Calculated properties

inverse spinel CuFe2O4 (space group Imma) was studied in r2SCAN+U, where its vibrational contribution to the entropy at 50 K equals 5.6 J/(mol K), its vibrational contribution to the entropy at 100 K equals 26.6 J/(mol K), its vibrational contribution to the entropy at 200 K equals 81.2 J/(mol K), its vibrational contribution to the entropy at 298 K equals 129.5 J/(mol K), its vibrational contribution to the entropy at 600 K equals 235.9 J/(mol K) and its vibrational contribution to the entropy at 1000 K equals 321.3 J/(mol K). In the lab, CuFe2O4 (phase not stated) shows a standard entropy of 33.7 cal/(mol K) (298 K).

Within r2SCAN, Ba2ErSbO6 (space group Fm-3m) is found to have a CV,m at 50 K of 49 J/(mol K), a CV,m at 100 K of 109 J/(mol K), a CV,m at 200 K of 173 J/(mol K), a CV,m at 298 K of 204 J/(mol K), a CV,m at 600 K of 235 J/(mol K) and a CV,m at 1000 K of 244 J/(mol K).

PtSnSe4 (space group P2/m) was studied in r2SCAN+rVV10, where its vibrational contribution to the entropy at 50 K equals 24.6 J/(mol K), its vibrational contribution to the entropy at 100 K equals 74.4 J/(mol K), its vibrational contribution to the entropy at 200 K equals 156.6 J/(mol K), its vibrational contribution to the entropy at 298 K equals 211.8 J/(mol K), its vibrational contribution to the entropy at 600 K equals 313.8 J/(mol K) and its vibrational contribution to the entropy at 1000 K equals 389.4 J/(mol K).

Ca4SiP (space group I41/amd) was studied in r2SCAN, where its E_hull equals 18 meV per atom, its E_coh per atom equals 3.55 eV per atom, its density of states at the Fermi level equals 0.43 per eV per atom, its bare Sommerfeld coefficient equals 6.00 mJ/(mol K²) and its theoretical density equals 2.14 g/cm3.

WMnMoAl (space group F-43m) was studied in PBEsol+DMFT, where its Sommerfeld coefficient γ equals 35.020 mJ/(mol K²).

PrPdSb2 (space group P4/nmm) was studied in r2SCAN+rVV10 (remark: 4f levels left out), where its E_hull equals 0.0 meV per atom, its density of states at the Fermi level equals 0.62 per eV per atom, its bare Sommerfeld coefficient equals 5.80 mJ/(mol K²), its theoretical density equals 8.19 g/cm3 and its formation enthalpy with spin-orbit coupling equals -0.945 eV per atom.

Y3Ru2Al9 (space group Immm) was studied in r2SCAN, where its E_hull equals 62 meV per atom, its E_coh per atom equals 4.70 eV per atom, its density of states at the Fermi level equals 0.45 per eV per atom, its bare Sommerfeld coefficient equals 14.8 mJ/(mol K²) and its theoretical density equals 4.63 g/cm3.

V6W (space group R-3) (on the lattice of Ta6W) was studied in PBEsol+DMFT, where its Sommerfeld coefficient γ equals 65.359 mJ/(mol K²).

YRuB (space group P-6m2) was studied in r2SCAN, where its E_hull equals 65 meV per atom, its E_coh per atom equals 6.03 eV per atom, its density of states at the Fermi level equals 0.40 per eV per atom, its bare Sommerfeld coefficient equals 2.85 mJ/(mol K²) and its theoretical density equals 6.85 g/cm3.

ScFe10Si2 (space group Immm) was studied in r2SCAN, where its E_hull equals 31 meV per atom, its E_coh per atom equals 4.81 eV per atom, its density of states at the Fermi level equals 0.54 per eV per atom, its bare Sommerfeld coefficient equals 16.6 mJ/(mol K²) and its theoretical density equals 6.74 g/cm3.

YAu2Al4Si (space group P4/nmm) was studied in r2SCAN, where its E_hull equals 0.0 meV per atom, its E_coh per atom equals 4.36 eV per atom, its density of states at the Fermi level equals 0.18 per eV per atom, its bare Sommerfeld coefficient equals 3.52 mJ/(mol K²), its theoretical density equals 6.97 g/cm3 and its formation enthalpy with spin-orbit coupling equals -0.641 eV per atom.

Er5Ru19P12 (space group P-62m) was studied in r2SCAN, where its E_hull equals 0.0 meV per atom, its density of states at the Fermi level equals 0.41 per eV per atom, its bare Sommerfeld coefficient equals 34.9 mJ/(mol K²) and its theoretical density equals 9.86 g/cm3.

Cu6GeNbS8 (space group P63mc) was studied in r2SCAN, where its E_hull equals 21 meV per atom, its E_coh per atom equals 4.13 eV per atom, its density of states at the Fermi level equals 0.43 per eV per atom, its bare Sommerfeld coefficient equals 16.2 mJ/(mol K²) and its theoretical density equals 4.41 g/cm3.

LiBaAs (space group P-6m2) was studied in PET-OMAD-S (machine-learned potential), where its softest optical mode frequency at q = 0 (negative if unstable) equals 79.75 cm-1, its direction-averaged CLTE at 300 K equals 21.23 ppm/K, its linear thermal expansion coefficient perpendicular to the c axis at 300 K equals 18.11 ppm/K, its αc at 300 K equals 27.45 ppm/K, its Grüneisen constant γ at 300 K equals 1.529 and its heat capacity at constant pressure (300 K) equals 71.37 J/(mol K).

Ca2Co3Au (space group R-3m) was studied in PBEsol+DMFT, where its Sommerfeld coefficient γ equals 146.16 mJ/(mol K²).

Within PBEsol+DMFT, Ni8CuRhAl10 (space group I4/mmm) is found to have a Sommerfeld coefficient γ of 20.32 mJ/(mol K²).

Within r2SCAN+rVV10, HfTiS4 (space group C2/m) is found to have a vibrational contribution to the entropy at 50 K of 18.0 J/(mol K), a vibrational contribution to the entropy at 100 K of 51.6 J/(mol K), a vibrational contribution to the entropy at 200 K of 118.8 J/(mol K), a vibrational contribution to the entropy at 298 K of 169.8 J/(mol K), a vibrational contribution to the entropy at 600 K of 268.2 J/(mol K) and a vibrational contribution to the entropy at 1000 K of 343.2 J/(mol K).

Within r2SCAN, Co2AuGe4 (space group R-3m) is found to have an E_hull of 47 meV per atom, an E_coh per atom of 4.07 eV per atom, a density of states at the Fermi level of 0.42 per eV per atom, a bare Sommerfeld coefficient of 6.86 mJ/(mol K²), a theoretical density of 9.35 g/cm3 and a formation enthalpy with spin-orbit coupling of -0.017 eV per atom.

CsCl-type ScRu was studied in LDA, where its direction-averaged CLTE at 300 K equals 8.480 ppm/K, its Grüneisen constant γ at 300 K equals 1.680, its heat capacity at constant pressure (300 K) equals 48.32 J/(mol K) and its S at 298.15 K equals 62.24 J/(mol K).

Cu3FeSe4 (space group P-43m) was studied in r2SCAN, where its E_hull equals 3 meV per atom, its E_coh per atom equals 3.60 eV per atom, its density of states at the Fermi level equals 0.38 per eV per atom, its bare Sommerfeld coefficient equals 7.20 mJ/(mol K²) and its theoretical density equals 5.53 g/cm3.

Ni3Rh2Ga8 (space group Cmmm) was studied in r2SCAN, where its E_hull equals 79 meV per atom, its E_coh per atom equals 4.09 eV per atom, its density of states at the Fermi level equals 0.43 per eV per atom, its bare Sommerfeld coefficient equals 13.3 mJ/(mol K²) and its theoretical density equals 8.16 g/cm3.

Within r2SCAN, Sr2AgAu4Zn3 (space group P-4m2) is found to have an E_hull of 32 meV per atom, an E_coh per atom of 2.96 eV per atom, a density of states at the Fermi level of 0.43 per eV per atom, a bare Sommerfeld coefficient of 10.0 mJ/(mol K²), a theoretical density of 9.68 g/cm3 and a formation enthalpy with spin-orbit coupling of -0.512 eV per atom.

Rb2Zn2F7 (space group Cmmm) was studied in r2SCAN, where its E_hull equals 68 meV per atom, its E_coh per atom equals 3.47 eV per atom, its density of states at the Fermi level equals 0.11 per eV per atom, its bare Sommerfeld coefficient equals 2.9 mJ/(mol K²) and its theoretical density equals 4.04 g/cm3.

Within r2SCAN, harmonic, Pd3Sn2P (space group Cmc21) is found to have an upper-to-lower edge frequency ratio of the lowest phonon band gap (r2SCAN, 1 if no gap) of 1.17, a r2SCAN zero-point vibrational energy of 26.8 meV per atom and a r2SCAN vibrational entropy at 298 K of 227.4 J/(mol K).

In3GaN4 (space group P-43m) was studied in r2SCAN, where its direction-averaged CLTE at 300 K equals 3.839 ppm/K, its Grüneisen constant γ at 300 K equals 0.798, its heat capacity at constant pressure (300 K) equals 152.88 J/(mol K) and its S at 298.15 K equals 166.96 J/(mol K).

Within r2SCAN, Ag3Au2Zn (space group Cmmm) is found to have an E_hull of 26 meV per atom, an E_coh per atom of 2.91 eV per atom, a density of states at the Fermi level of 0.27 per eV per atom, a bare Sommerfeld coefficient of 3.78 mJ/(mol K²), a theoretical density of 12.89 g/cm3 and a formation enthalpy with spin-orbit coupling of -0.092 eV per atom.

NpOsSi (space group Pnma) was studied in r2SCAN, where its E_hull equals 0.0 meV per atom, its E_coh per atom equals 6.35 eV per atom, its density of states at the Fermi level equals 0.64 per eV per atom, its bare Sommerfeld coefficient equals 4.50 mJ/(mol K²), its theoretical density equals 14.13 g/cm3 and its formation enthalpy with spin-orbit coupling equals -0.634 eV per atom.

Ba5Au3 (space group I4/mcm) was studied in r2SCAN, where its E_hull equals 34 meV per atom, its E_coh per atom equals 3.14 eV per atom, its density of states at the Fermi level equals 0.66 per eV per atom, its bare Sommerfeld coefficient equals 12.40 mJ/(mol K²), its theoretical density equals 6.92 g/cm3 and its formation enthalpy with spin-orbit coupling equals -0.590 eV per atom.

Within r2SCAN, ScPd8Sb2 (space group Immm) is found to have an E_hull of 30 meV per atom, an E_coh per atom of 4.39 eV per atom, a density of states at the Fermi level of 0.33 per eV per atom, a bare Sommerfeld coefficient of 8.6 mJ/(mol K²), a theoretical density of 10.22 g/cm3 and a formation enthalpy with spin-orbit coupling of -0.572 eV per atom.

Within r2SCAN, CoAu5Zn6 (space group C2/m) is found to have an E_hull of 31 meV per atom, an E_coh per atom of 2.73 eV per atom, a density of states at the Fermi level of 0.21 per eV per atom, a bare Sommerfeld coefficient of 5.9 mJ/(mol K²), a theoretical density of 13.16 g/cm3 and a formation enthalpy with spin-orbit coupling of -0.182 eV per atom.

Rb2MnP2S6 (space group P21/c) was studied in r2SCAN+rVV10, where its CV,m at 50 K equals 90 J/(mol K), its CV,m at 100 K equals 156 J/(mol K), its CV,m at 200 K equals 214 J/(mol K), its CV,m at 298 K equals 240 J/(mol K), its CV,m at 600 K equals 264 J/(mol K) and its CV,m at 1000 K equals 271 J/(mol K).

Within r2SCAN, harmonic, at constant volume, CaCu4P2 (space group P21/c) is found to have a harmonic heat capacity CV at 298 K (r2SCAN) of 162.4 J/(mol K).